Calculations on Mg₂ZnN₂ in I4/mmm with DFT (r2SCAN) yield a computed least direct gap of 2.61 eV.
With hybrid DFT (HSE06), we obtain for TlOCl in R3̄m a computed least direct gap of 2.02 eV.
With hybrid DFT (HSE06), we obtain for YbBr₂ in Pnnm a computed least direct gap of 3.18 eV.
With r2SCAN+U, we obtain for Fe2GeO5 in I41/amd a computed least direct gap of 1.78 eV.
Calculations on CaMg(TeO3)2 in P21/c with DFT (r2SCAN) yield a computed least direct gap of 4.01 eV.
With hybrid DFT (HSE06), we obtain for LiRhF₄ in I4₁md a computed least direct gap of 3.79 eV.
Calculations on K₂LaBiTe₄ in P2/m with HSE06+D3 yield a computed least direct gap of 2.32 eV, a density of 5.47 g/cm³ and an energy above competing phases of 10 meV/atom.
Calculations on AgH₄BO₄ in Pba2 with r2SCAN+rVV10 yield a computed least direct gap of 3.17 eV.
Calculations on CrF₂ in P4₂/mnm with r2SCAN+rVV10 yield a computed least direct gap of 1.50 eV.
Calculations on ReGaSi in I4mm with hybrid DFT (HSE06) yield a computed least direct gap of 1.13 eV.
Calculations on Li3NbS4 in I-42m with DFT (r2SCAN) yield a computed least direct gap of 2.95 eV.
Calculations on Cr₃F₇ in P2/c with r2SCAN+U yield a computed least direct gap of 2.45 eV.
Calculations on SeO₂ in P4₁2₁2 with hybrid DFT (HSE06) yield a computed least direct gap of 3.87 eV.
Calculations on In3I2Cl in Cmcm with r2SCAN+rVV10 yield a computed least direct gap of 1.64 eV.
Calculations on AgScS₂ in C222₁ with r2SCAN+rVV10 yield a computed least direct gap of 1.67 eV.
Calculations on AgBaSeF in P4/nmm with hybrid DFT (HSE06) yield a computed least direct gap of 2.33 eV.
Calculations on Sb2O3 in Iba2 with hybrid DFT (HSE06) yield a computed least direct gap of 3.32 eV. In the lab, Sb2O3 (orthorhombic, Pccn) shows an optical gap of 3.3 eV.
Calculations on TiGeO₄ in I4̄m2 with hybrid DFT (HSE06) yield a computed least direct gap of 4.28 eV.
Calculations on CrMoO₄(P₂O₇) in P2₁/m with r2SCAN+rVV10 yield a computed least direct gap of 1.81 eV.
Calculations on MgBr₂ in I4̄2d with r2SCAN+rVV10 yield a computed least direct gap of 4.85 eV. Measurements on MgBr2 (P-3m1) find a band gap of 8.2 eV.
Calculations on HfVF₈ in C2/c with hybrid DFT (HSE06) yield a computed least direct gap of 4.03 eV.
Calculations on BaBiO₂F in Cmcm with r2SCANh yield a computed least direct gap of 4.27 eV, a density of 6.75 g/cm³ and an energy above competing phases of 127 meV/atom.
Calculations on Ba₄PbO₅ in I4 with r2SCANh yield a computed least direct gap of 3.66 eV, a computed band gap with spin-orbit coupling of 3.30 eV and a density of 6.77 g/cm³.
Calculations on Cs₂NaAuO₂ in Ibam with hybrid DFT (HSE06) yield a computed least direct gap of 1.61 eV.
Calculations on ZnAsP in P2₁ with hybrid DFT (HSE06) yield a computed least direct gap of 2.29 eV and a density of 4.19 g/cm³.
Calculations on Ag₂SiP₂ in I4̄2d with hybrid DFT (HSE06) yield a computed least direct gap of 0.63 eV.
With hybrid DFT (HSE06), we obtain for BaSrTeF₂ in P4/nmm a computed least direct gap of 3.28 eV.
With r2SCAN+rVV10, we obtain for RbBaBi in P6₃/mmc a computed least direct gap of 0.50 eV.
With hybrid DFT (HSE06), we obtain for LiAuC2 in P-6m2 a computed least direct gap of 2.47 eV.
Calculations on CaUO4 in R-3m with hybrid DFT (HSE06) yield a computed least direct gap of 4.16 eV.
Calculations on Be2SbN3 in Cmc21 with hybrid DFT (HSE06) yield a computed least direct gap of 3.27 eV, a density of 5.26 g/cm³ and an energy above competing phases of 232 meV/atom.
Calculations on Sr₂LuWO₆ in C2/m with r2SCAN+U yield a computed least direct gap of 1.35 eV.